First-principles data

* C24H24MnN6O8S2 [P-1, No. 2]: r²SCAN + spin-orbit coupling MAE per unit volume 0.0032 MJ/m³, MAE 0.012 meV per magnetic atom, magnetization due to electron spin 0.10 T
* ZnCa2Ge [Fm-3m, No. 225]: r²SCAN lowest Γ-point phonon frequency excluding acoustic modes (imaginary reported as negative) 94.43 cm⁻¹
* Ru4Ba7O15Cl2 [R-3m, No. 166]: r²SCAN modulus of elasticity in shear 29 GPa, Young's modulus (Y) 75 GPa
* Sc5Si2S3 [C2/m, No. 12]: r²SCAN bulk modulus 92 GPa
* Ga2BaSe4 [I422, No. 97], at 600 K: r²SCAN+rVV10 median group velocity of heat-carrying phonons along the direction of highest thermal conductivity 1.7 km s⁻¹, median τ_ph (heat carriers, highest-κ direction) 4.7 ps
* RuCr2Sr6O12 [C2/m, No. 12]: r²SCAN μ_Cr 1.86 μB, μ_Ru -1.35 μB
* Bi3InSn2Se8 [C2/m]: r²SCAN and r²SCAN+rVV10 electronic part of the relative permittivity (ε_el) 15.2, ε_ion 37.6, refractive index 3.90, birefringence 0.649, sub-bandgap reflectance 0.350, electronic polarizability α_e 78.0 Å³ per formula unit
* junction between KNbO3 and LaSc0.75Ga0.25O3, (001) orientation, at the in-plane lattice constant of SrTiO3: a dielectric-dependent hybrid + spin-orbit coupling (remark: this method failed a lab check: barrier for electrons) conduction band lineup (second layer measured from the first layer) 3.50 eV
* SrIr2SnSb [P4/nmm]: r²SCAN hyperbolic bandwidth 0.00 eV, mean ε2 over 800–2500 nm (interband only, no Drude term) 36
* Pd3CaSr2Sb4 [P-4m2, No. 115]: r²SCAN+rVV10 unscreened free-electron (Drude) plasma energy 3.04 eV, minimum unscreened plasma energy over polarizations 1.67 eV, energy of the lowest plasmon mode 12.88 eV, opaque-surface solar absorptance α_sol 51 %, T_vis of a 10 nm film 49 %, hyperbolic bandwidth 0.00 eV
* Lu2CrTh3O12 [P-42m]: r²SCAN modulus of elasticity in shear 59 GPa, Young's modulus (Y) 158 GPa
* amorphous CaMgSi2O6, Fe on Mg's site, mean over sites: HSE06 (remark: this method failed its lab check; a learned potential made the glass; HSE06 spreads holes too much in silica) ε(0/+1) − E_v 2.33 eV, E_c − ε(0/+1) 3.40 eV, ε(−1/0) − E_v 5.28 eV, E_c − ε(−1/0) 0.45 eV
* Zn4V2O9 [P-3c1]: HSE06 theoretical smallest direct band-gap energy E_g,dir 2.84 eV, theoretical fundamental gap including spin–orbit effects 2.83 eV
* Cu5Si2Se7 [C2, No. 5]: r²SCAN DOS at the Fermi level 0.46 per eV per atom
* iridium sesquisulfide [Pbcn, No. 60]: PBE0 formation enthalpy -0.60 eV per atom; vs lab value: formation enthalpy = -234 kJ/mol, or -0.485 eV/atom
* NiTiO3(0001) (R-3) grown on RbNdSe2(0001) (R-3m): r²SCAN+rVV10 with HSE06 band edges (remark: 4f levels left out) valence band lineup (film measured from the substrate) -2.47 eV, conduction band lineup (film measured from the substrate) -0.810 eV